Simulation summary

Formula	Space group	Case	Method	Remark	Result
Rb2NaBeF6	Fm-3m	-	HSE06	-	lowest ω_opt(Γ) (< 0 if imaginary) 97.82 cm-1
VNi	P21/m	-1.6% uniaxial strain along [010]	SevenNet-l3i5 (machine-learned potential)	-	lowest ω_opt(Γ) (< 0 if imaginary) 102.4 cm-1
chalcopyrite AgTlSe2	-	-	WC	-	lowest ω_opt(Γ) (< 0 if imaginary) 20.05 cm-1
ZrAuCuAl	F-43m	lattice parameters set to ZrNiCuAl values	MACE-MPA-0 (machine-learned potential)	-	lowest ω_opt(Γ) (< 0 if imaginary) 136.8 cm-1
In3Al2P2Sb3	R3m	-	r2SCAN	-	lowest ω_opt(Γ) (< 0 if imaginary) 31.25 cm-1
Zr2TaNbGe2	Immm	-1.5% isotropic strain within the (001) plane	PBEsol	-	lowest ω_opt(Γ) (< 0 if imaginary) 119.2 cm-1
TaNbSi2As2	P4mm	-	PET-OMat-S (machine-learned potential)	-	lowest ω_opt(Γ) (< 0 if imaginary) 113.5 cm-1
Ca2NiPtGa	Imm2	at 4.5 GPa	PBEsol	-	lowest ω_opt(Γ) (< 0 if imaginary) 103.0 cm-1
K2AlTlTe4	I-42m	-	r2SCAN	-	lowest ω_opt(Γ) (< 0 if imaginary) 44.45 cm-1
HgZn3S4	Cm	under 1 GPa pressure	r2SCAN	-	lowest ω_opt(Γ) (< 0 if imaginary) 29.14 cm-1
Ru3As2	P-3m1	-	PBEsol	-	lowest ω_opt(Γ) (< 0 if imaginary) 126.7 cm-1
L12 PtAu3	-	-	HSE12s	-	lowest ω_opt(Γ) (< 0 if imaginary) 92.65 cm-1
TaNb2W2Ru	Cmmm	-	PBEsol	-	lowest ω_opt(Γ) (< 0 if imaginary) 62.76 cm-1
manganese monogermanide (MnGe)	P213	under 15 GPa pressure	HSE06	doubtful	lowest ω_opt(Γ) (< 0 if imaginary) 102.8 cm-1
KAgF2	P63/mmc	-	r²SCAN+D3(BJ)	-	lowest ω_opt(Γ) (< 0 if imaginary) 40.22 cm-1; ε_∞ (isotropic average) 2.571; mean long-wavelength refractive index 1.603; double refraction (n_e − n_o) -0.033
SnGe	Imm2	under +3.38% shear between [010] and [100]	r2SCAN	-	lowest ω_opt(Γ) (< 0 if imaginary) 37.43 cm-1
HfTi2Se	Cmcm	-	PBEsol	-	lowest ω_opt(Γ) (< 0 if imaginary) 80.07 cm-1
RbCl2F	P4/mmm	under uniaxial strain of -0.5% in the [100] direction	r2SCAN	-	lowest ω_opt(Γ) (< 0 if imaginary) 56.59 cm-1
HgCd2STe2	C2	-	PET-OMat-S (machine-learned potential)	-	lowest ω_opt(Γ) (< 0 if imaginary) 28.36 cm-1
Ti2RuSi2	Immm	+0.8% isotropic strain within the (001) plane	PET-OMat-S (machine-learned potential)	-	lowest ω_opt(Γ) (< 0 if imaginary) 137.6 cm-1
BaYSi4	P6/mmm	-	PET-OMat-S (machine-learned potential)	-	lowest ω_opt(Γ) (< 0 if imaginary) -88.26 cm-1
VWCuPt	Pmmm	-	PET-OMat-S (machine-learned potential)	-	lowest ω_opt(Γ) (< 0 if imaginary) 110.7 cm-1
Na2SnSTe2	P3m1	-	r2SCAN	-	lowest ω_opt(Γ) (< 0 if imaginary) 40.57 cm-1
CsCdTlF4	I4mm	lattice parameters set to CsMgTlF4 values	HSE06	-	lowest ω_opt(Γ) (< 0 if imaginary) -33.33 cm-1